DFT results

## orthorhombic Nb3Mo5 in Amm2
GGA-PBEsol results
room-temperature resistivity: 5.0 micro-ohm cm

## YCoAl5 in P4/mmm
r²SCAN results
room-temperature resistivity: 10.0 micro-ohm cm

## Ti2N in P-3m1, on the lattice of Hf2N
GGA-PBEsol results
remark: doubtful: a control may not isolate what it is meant to, or may not be quite as described
room-temperature resistivity: 78.4 micro-ohm cm

## cubic Zr6AuIn in Pm-3
PBEsol + SOC results
room-temperature resistivity: 41.0 micro-ohm cm

## rhombohedral LaScSbTe in R3m, using the LaYSbTe cell parameters
r²SCAN results
room-temperature resistivity: 32.2 micro-ohm cm

## tetragonal Sr2CaInO in P4/mmm
r²SCAN results
room-temperature resistivity: 38.2 micro-ohm cm

## tetragonal ZrCuGeAs in P4/nmm
r²SCAN results
room-temperature resistivity: 18.0 micro-ohm cm

## orthorhombic NbTe3 in Cmcm
r²SCAN results
room-temperature resistivity: 60.0 micro-ohm cm

## orthorhombic ScRuRhIn in Pmmm
r²SCAN results
room-temperature resistivity: 8.6 micro-ohm cm

## tetragonal ScAlGe in I4/mmm
GGA-PBEsol results
room-temperature resistivity: 25.0 micro-ohm cm

## tetragonal TiMoRu3Ir3 in P4mm
r²SCAN results
room-temperature resistivity: 19.0 micro-ohm cm

## orthorhombic HfAu3 in Pmmn
PBEsol + SOC results
room-temperature resistivity: 23.0 micro-ohm cm